DFT results

With r2SCAN, we obtain for Ba$_{2}$Pt$_{4}$InGa$_{3}$ in P$\bar{4}$m2, #115 a volume per atom of 21.8 Å3/atom.
With HSE06, we obtain for a neutral ruthenium monovacancy (V$_{Ru}$) (site 2 of 2) in Ru$_{2}$Ni$_{3}$CuAl$_{6}$ in P4mm, #99 (48-atom simulation cell) a DOS near E$_{F}$ (about ±0.4 eV) of 0.254 states/eV per atom.
Calculations on C$_{5}$H$_{2}$S$_{4}$ in P2$_{1}$2$_{1}$2$_{1}$, #19 with r²SCAN+rVV10 shifted to the HSE06 gap yield a static index of refraction (electronic only) of 2.19, a high-frequency relative permittivity of 4.80, a n at 589 nm of 2.39, a long-wavelength birefringence of 0.776, a Δn at 589 nm of 1.053 and a direct-transition absorption onset at α = 1 × 10⁴ cm⁻¹ of 2.82 eV.
With r2SCAN, we obtain for NiCu2Al2 in C2/c a maximum ρλ over the transport axes of 12.8 ×10⁻¹⁶ Ω m².